DFT results

Compound, Space group, Theory, Remark, Result
spinel nickel germanate, -, AM05, other calculations of this phase find no net moment, total spin moment per formula unit 4.00 μB
Fe-Al compound Fe₂Al, I4/mmm, PBEsol, -, magnetic moment per formula unit 3.56 μB
In₂AsTe, P4/mmm, r²SCAN, -, magnetic moment 0.00 μB/formula unit
rhenium beryllium boride ReBeB, Pnma, r²SCAN, -, net moment per formula unit 0.00 μB
magnesium mercury cadmium antimonide Mg₃HgCd₂Sb₁₂, C2, r2SCAN+rVV10, -, net moment 0.00 μB/formula unit
manganese aluminum boride Mn₃Al₂B₂, Cmmm, r²SCAN, -, total magnetic moment per formula unit 0.00 μB
α-cadmium sulfate, Pmn2₁, rev-vdW-DF2, -, net magnetic moment 0.00 μB/formula unit
copper diselenite, C2/c, PBE0, not the ground state, magnetic moment 1.00 μB/formula unit